Q: What does r2SCAN+rVV10 give for orthorhombic LaTeCl [Pnma, #62]?
A: The volume of the unit cell (Z = 4) is 338.9 Å³.